r²SCAN gives Y4Mg3Zn [Im-3m] a largest site-resolved magnetic moment of 0.11 μB, a net magnetization of 0.06 T, a Fermi-level spin polarization magnitude of 16 % and an energy by which FM order is favored over the best competing order of 4.2 meV per magnetic atom.